Computed values

Formula	Symmetry	Theory	Result
YSc4Mn5	P4/mmm, #123	DFT (PBEsol)	volume of the conventional unit cell 169.6 Å³; number of atoms in the cell 10
BaMnCuAs2	P42/mmc	r2SCAN meta-GGA	volume of the conventional unit cell 221.9 Å³; number of formula units Z 2
Ga2Al2As3Bi	Fmm2, #42	PET-MAD-S 1.6 (machine-learned potential)	volume of the conventional unit cell (Z = 4) 797.5 Å³; volume per atom 24.92 Å³
CsPt2Zn	Cmmm, #65	DFT (PBE)	volume of the conventional unit cell (Z = 2) 233.7 Å³; volume per atom 29.21 Å³
Mn3Ni	P4/mmm, #123	r2SCAN meta-GGA	volume of the conventional unit cell 54.04 Å³; number of atoms in the cell 4; volume per atom 13.51 Å³
Na2CdPbO4	P2/m, #10	DFT (PBEsol)	volume of the conventional unit cell 105.8 Å³; number of formula units Z 1
Ta2WC3	Cmcm, #63	DFT (PBEsol)	volume of the conventional unit cell 256.7 Å³; number of formula units Z 4
MgCoGe	P4/nmm, #129	DFT (PBEsol)	volume of the conventional unit cell (6 atoms) 90.34 Å³; volume per atom 15.06 Å³
Ba5CaMg4	P4/mmm, #123	r2SCAN meta-GGA	volume of the conventional unit cell 445.5 Å³; number of formula units Z 1
Sc2Ru2GeSi	Pmn2_1, #31	DFT (PBE)	volume of the conventional unit cell 198.9 Å³; number of formula units Z 2
CdSiP2 chalcopyrite	-	r2SCAN+D3(BJ)	volume of the conventional unit cell (Z = 4) 334.8 Å³
NaMg2PdPt2	P4/mmm, #123	r2SCAN meta-GGA	volume of the conventional unit cell 98.10 Å³; number of atoms in the cell 6